Calculated properties

B2 nickel monosilicide in Pm-3m / PW91 / conventional cell volume (Z = 1) 23.03 Å³
YBiSb4O8BrCl in I4mm / PBEsol / cell volume V 508.6 Å³ / number of atoms in the cell 32 / volume per atom 15.89 Å³
Si5Ge2Sn3 in R3m / PET-OMat-S (machine-learned potential) / unit cell volume (hexagonal axes) 758.5 Å³ / number of formula units Z 3
MgCdZnO3 in P3m1 / PBEsol / volume of the unit cell 64.07 Å³ / number of formula units Z 1
Zr2BN in R-3m / r²SCAN / conventional cell volume (hexagonal axes, Z = 6) 311.8 Å³
Zn3Te2O in Cmc2_1 / PET-MAD-S 1.6 (machine-learned potential) / volume of the conventional unit cell (24 atoms) 512.3 Å³ / volume per atom 21.34 Å³
Sc4MgCuGa2 in R-3m / r²SCAN / unit cell volume (hexagonal axes, Z = 3) 455.8 Å³
Sn5CGe4 in I-4 / r²SCAN / unit cell volume 513.2 Å³ / number of atoms in the cell 20
Ga3BN4 in Cc / HSE06 / volume of the conventional unit cell 333.1 Å³ / number of formula units Z 4
Sr2ZrNbO6 in P4/mmm / PBEsol / unit cell volume 134.7 Å³ / number of atoms in the cell 10
Sr4Nb5O15 in C2/m / r2SCAN+rVV10 / unit cell volume (48 atoms) 638.4 Å³
V5Ir in Cmmm / SevenNet-0 (machine-learned potential) / unit cell volume (12 atoms) 163.1 Å³
ZrPt2In in Fm-3m / SevenNet-0 (machine-learned potential) / cell volume 296.5 Å³ / number of formula units Z 4
B2 TiAu in Pm-3m / SevenNet-l3i5 (machine-learned potential) / unit cell volume (Z = 1) 35.24 Å³ / volume per atom 17.62 Å³
Cu6Si in R-3m / SevenNet-l3i5 (machine-learned potential) / conventional cell volume (hexagonal axes) 251.3 Å³ / number of formula units Z 3
W3Si4 in I4/mmm / HSE06 / volume of the unit cell (Z = 2) 191.5 Å³
antiperovskite Ti3AlC / r²SCAN / unit cell volume 72.54 Å³ / number of atoms in the cell 5
NbWS2Te2 in P-6m2 / rev-vdW-DF2 / unit cell volume 130.2 Å³ / number of formula units Z 1
Y3PdNiCuIn3 in P-6 / r²SCAN / unit cell volume (9 atoms) 187.8 Å³
Fe3CoPdAu in Amm2 / PBEsol / unit cell volume (Z = 2) 153.2 Å³
AuTeI in P2_1/c / PBE+D3(BJ) / cell volume V (Z = 4) 381.7 Å³
Ga5AlN2Sb4 in C2 / PET-MAD-S 1.6 (machine-learned potential) / unit cell volume (24 atoms) 508.3 Å³ / volume per atom 21.18 Å³
WFeAl in I4mm / r²SCAN / unit cell volume (Z = 2) 80.70 Å³
B2AsSb in R3m / r²SCAN / conventional cell volume (hexagonal axes) 381.5 Å³ / number of formula units Z 6